{"compound": "V", "space_group": "#229", "method": "PBEsol+DMFT", "γ [mJ/(mol K²)]": 5.556, "lab value": "Sommerfeld coefficient = 9.82 mJ/(mol K²)"}
{"compound": "Pd4PtAg4", "space_group": "I4/mmm", "system": "-2% uniaxial strain along [001]", "method": "PBEsol+DMFT", "γ [mJ/(mol K²)]": 9.639}
{"compound": "Rh2CuGe", "space_group": "P4/mmm", "method": "PBEsol+DMFT", "γ [mJ/(mol K²)]": 7.024}
{"compound": "SrRu2O6", "space_group": "#162", "system": "+2.25% shear deformation between [1-100] and [0001]", "method": "PBEsol+DMFT", "γ [mJ/(mol K²)]": 9.738}
{"compound": "Ti2MoCu", "space_group": "Fm-3m", "method": "PBEsol+DMFT", "γ [mJ/(mol K²)]": 8.368}
{"compound": "MgCu2WN4", "space_group": "I-42m", "method": "PBEsol+DMFT", "γ [mJ/(mol K²)]": 10.392}
{"compound": "Y2RuZnC", "space_group": "#123", "method": "PBEsol+DMFT", "γ [mJ/(mol K²)]": 3.130}
{"compound": "TiCo2In", "space_group": "#225", "method": "PBEsol+DMFT", "γ [mJ/(mol K²)]": 28.808}